Q: What does r²SCAN+rVV10 give for BaSrMgAsP (Cmc21) (T = 300 K)?
A: The lattice thermal conductivity along the a axis is 4.2 W/m·K, the lattice thermal conductivity along the b axis is 2.2 W/m·K and the lattice thermal conductivity along [001] is 2.7 W/m·K.

Q: What does DFT (r2SCAN) give for the indium–vacancy pair moving on the hafnium sublattice in HfO2 (monoclinic, q = -5) (remark: The guest and the vacancy have formal charges of one sign, so they may repel, and be kept together only by the definition; this method missed its lab check)?
A: The diffusion barrier along [0 0 1] is 2.92 eV.

Q: What does r²SCAN+rVV10 give for Ag2Hg2GeO5 (P21)?
A: The ρ is 8.45 g/cc, the decomposition energy (negative if stable) is 47 meV atom⁻¹ and the cohesion energy is 3.37 eV per atom.

Task: estimate the r²SCAN+rVV10 result for the Pm-3m YPd3(110)/P63/mmc CaIn2P2(10-10) interface.
Answer: minimum interfacial distance 2.28 angstrom and interface dipole potential step ΔV 1.04 eV

Task: estimate the hybrid DFT (HSE06) result for promethium replacing cadmium (PmCd) in ordered Cd0.5Zn0.5S (Pna21) (remark: 4f levels left out).
Answer: charge-state transition level (0/+) referenced to the VBM 2.65 eV and charge-state transition level (0/+) under the CBM 0.03 eV

Task: estimate the DFT (r2SCAN) result for Hf4Al4C7 (P-3m1).
Answer: heat of formation -0.68 eV per atom

Q: What does r²SCAN with HSE06 band edges give for holmium replacing zinc (HoZn) in ZnSe2O5 (Pbcn) (in equilibrium with the host's decomposition products) (remark: further charges may be stable)?
A: The ΔE_f(q = +1) with the Fermi energy at the VBM is -0.96 eV.

Q: What does DFT (r2SCAN) give for NbMn2Al5 (I4/mmm)?
A: The interband contribution to ε_2 at 0.5 eV is 39, the interband contribution to ε_2 at 0.75 eV is 37, the interband contribution to ε_2 at 1 eV is 32, the interband contribution to ε_2 at 1.25 eV is 28, the interband contribution to ε_2 at 1.5 eV is 29 and the interband contribution to ε_2 at 2 eV is 23.